{"formula": "R-3c CaCO3(21-34) on P21/m HfSe3(001)", "xc": "r2SCAN+rVV10", "work of separation [J/m²]": 0.25, "shortest distance across [Å]": 3.11, "interface dipole [eV]": 0.77}
{"formula": "fluorite-type HgF2(110) covered by monoclinic Cu2GeSe3(010)", "xc": "r2SCAN+rVV10", "work of separation [J/m²]": 1.44, "shortest distance across [Å]": 1.81}
{"formula": "rock-salt MgO(100) covered by orthorhombic BaGeO3(001)", "xc": "r2SCAN+rVV10", "work of separation [J/m²]": 0.66, "shortest distance across [Å]": 2.22, "interface dipole [eV]": -1.74}
{"formula": "rhombohedral Ga2O3(01-12) covered by orthorhombic CsCuO(100)", "xc": "r2SCAN+rVV10", "work of separation [J/m²]": 0.885, "shortest distance across [Å]": 1.90, "interface dipole [eV]": -1.94}
{"formula": "Fm-3m ScN(100) on I41/a HfGeO4(001)", "xc": "r2SCAN+rVV10", "work of separation [J/m²]": 1.08, "shortest distance across [Å]": 1.96, "interface dipole [eV]": -1.17}
{"formula": "tetragonal LiOH(001) covered by hexagonal InN(10-10)", "xc": "r2SCAN+rVV10", "work of separation [J/m²]": 0.97, "shortest distance across [Å]": 1.61, "interface dipole [eV]": 2.84}
{"formula": "trigonal CaI2(0001) covered by rhombohedral GeSb2Te4(0001)", "xc": "r2SCAN+rVV10", "work of separation [J/m²]": 0.21, "shortest distance across [Å]": 4.21, "interface dipole [eV]": 0.18}
{"formula": "cubic GaP(110) covered by tetragonal Hf2Ge(101)", "xc": "r2SCAN+rVV10", "remark": "this method failed a lab check: work of separation", "work of separation [J/m²]": 1.94}
{"formula": "perovskite GdGaO3(001) covered by L12 ScRh3(110)", "xc": "r2SCAN+rVV10", "remark": "this method failed a lab check: work of separation", "work of separation [J/m²]": 2.25}
{"formula": "monoclinic Co2Al9(001) covered by cubic ScPd3(100)", "xc": "r2SCAN+rVV10", "work of separation [J/m²]": 5.12, "shortest distance across [Å]": 2.49, "contact potential [eV]": 0.62}
{"formula": "F-43m InAs(111)A on R-3m Bi2Te2Se(0001)", "xc": "r2SCAN+rVV10", "work of separation [J/m²]": 0.383, "shortest distance across [Å]": 3.20}
{"formula": "hexagonal PtSn(10-11) covered by orthorhombic BaPd(010)", "xc": "r2SCAN+rVV10", "work of separation [J/m²]": 1.68, "shortest distance across [Å]": 2.78, "contact potential [eV]": -2.72}
{"formula": "cubic YSe(100) covered by tetragonal Ba2Nb5O9(001)", "xc": "r2SCAN+rVV10", "work of separation [J/m²]": 1.71, "shortest distance across [Å]": 2.42, "contact potential [eV]": 0.12}
{"formula": "orthorhombic Au2O3(010) covered by cubic SrTiO3(110)", "xc": "r2SCAN+rVV10", "work of separation [J/m²]": 2.17, "shortest distance across [Å]": 1.99, "interface dipole [eV]": -0.680}
{"formula": "rhombohedral FeBO3(0001) covered by cubic HfRu(111)", "xc": "r2SCAN+rVV10", "remark": "this method failed a lab check: work of separation", "work of separation [J/m²]": 2.64}
{"formula": "antifluorite Mg2Si(111) covered by perovskite KMgH3(110)", "xc": "r2SCAN+rVV10", "work of separation [J/m²]": 0.77, "shortest distance across [Å]": 1.85, "interface dipole [eV]": -0.27}
{"formula": "rhombohedral Ba2NF(01-12) covered by orthorhombic AlInN2(110) [wurtzite (10-10)]", "xc": "r2SCAN+rVV10", "work of separation [J/m²]": 1.00, "shortest distance across [Å]": 2.15, "interface dipole [eV]": 2.13}
{"formula": "β-SiB3(100) covered by fcc Pt(100)", "xc": "r2SCAN+rVV10", "remark": "this method failed a lab check: work of separation", "work of separation [J/m²]": 4.82}
{"formula": "rock-salt PaAs(100) covered by tetragonal PaAs2(001)", "xc": "r2SCAN+rVV10", "work of separation [J/m²]": 2.19, "shortest distance across [Å]": 2.79, "contact potential [eV]": 1.34}
{"formula": "rhombohedral RbLaO2(10-14) covered by cubic CaO(100)", "xc": "r2SCAN+rVV10", "work of separation [J/m²]": 0.539, "shortest distance across [Å]": 2.49, "interface dipole [eV]": 0.650}
{"formula": "P63/mmc WSe2(0001) on R-3m Bi2Te3(0001)", "xc": "r2SCAN+rVV10", "work of separation [J/m²]": 0.26, "shortest distance across [Å]": 3.64, "interface dipole [eV]": 0.00}
{"formula": "Pna21 MgSiN2(010) on Pnma Sr2Sn(100)", "xc": "r2SCAN+rVV10", "work of separation [J/m²]": 0.964, "shortest distance across [Å]": 2.46, "interface dipole [eV]": 0.461}
{"formula": "P21/m HfSe3(001) on Pmc21 AlGaN2(100) [wurtzite (11-20)]", "xc": "r2SCAN+rVV10", "work of separation [J/m²]": 0.384, "shortest distance across [Å]": 2.88, "interface dipole [eV]": -0.704}
{"formula": "Cr(110)–In2O3(110) (bixbyite structure) interface", "xc": "r2SCAN+rVV10", "remark": "this method failed a lab check: a work of adhesion's change between two substrates", "work of separation [J/m²]": 2.97, "work of adhesion (at most twice the metal's surface energy) [J/m²]": 2.97, "contact angle [degrees]": 93}